r²SCAN predicts that the (100) surface of MgAg$_2$SiTe$_4$ in I$\bar{4}$2m, no. 121 (15.7 Å slab) has a surface energy of 0.46 J/m2.

r²SCAN predicts that CoRhPt6 in P4/mmm has a volume of 14.7 Å³/atom.

r²SCAN predicts that AgRuTeO$_6$ in P$\bar{3}$1c, no. 163 has an electron effective mass of 2.00 m_e.

r²SCAN+rVV10 predicts that amorphous Al68Mg23Si9 oxide (remark: a learned potential made the glass; this method failed its lab check; its conductivities tend to be low) has a Allen-Feldman thermal conductivity at 300 K of 1.45 W/(m K) and a thermal diffusivity at 300 K of 0.589 mm²/s.

r²SCAN gives tetragonal niobyl phosphate an electronic permittivity by r2SCAN of 3.82.

r²SCAN+U+rVV10 predicts that Rb$_2$AgFeCl$_6$ in Fm$\bar{3}$m, no. 225 has a magnetic moment of 0.00 μB/atom.

r²SCAN predicts that Ce$_3$CuSnS$_7$ in P6$_3$, no. 173 has a computed band gap of 0.85 eV.

a dielectric-dependent hybrid + SOC gives Ca0.5Pb0.5SnO3/CaHf0.75Sn0.25O3 on CaHf0.75Sn0.25O3(001) (remark: this method failed a lab check: barrier for electrons) an electron barrier from the first layer into the second of 2.022 eV.

GGA-PBEsol gives VMn$_2$Ge in P4/mmm, no. 123 (ε$_{biax}$ = -1.2% in the (100) plane) a density of states within about 0.2 eV of the Fermi level of 0.733 states/eV per atom, a mean Fermi velocity of 2.339 10⁵ m/s, a spin polarisation near the Fermi level of -69.80 %, a largest spin moment on one atom of 0.668 μB, an energy relative to the unstrained cell of 4.657 meV/atom and a mean in-plane stress, positive in tension of -5.287 GPa.

r²SCAN predicts that BaLa2RuO7 in P21/c has a vibrational free energy (50 K) of 54 meV/atom, a vibrational free energy (100 K) of 51 meV/atom, a vibrational free energy (200 K) of 38 meV/atom, a vibrational free energy (298 K) of 17 meV/atom, a vibrational free energy (600 K) of -86 meV/atom and a vibrational free energy (1000 K) of -279 meV/atom.

r²SCAN with HSE06 band edges predicts that a missing Te atom in carlfriesite (CaTe$_3$O$_8$) (8f site at (0.22, 0.09, 0.86)) (remark: further charges may be stable) has a zero phonon line (electron capture at charge -3) of 1.87 eV, a relaxation energy (electron capture at charge -3) of 0.88 eV, a mean phonon energy (electron capture at charge -3) of 55 meV, a lower bound on the Huang Rhys factor (electron capture at charge -3) of 16.0, a classical barrier to nonradiative capture (electron capture at charge -3) of 0.28 eV and an emission peak if radiative (electron capture at charge -3) of 1.00 eV.

optB86b-vdW gives LaOs$_4$Sb$_{12}$ in Im$\bar{3}$, no. 204 a volume of 24.2 Å³/atom.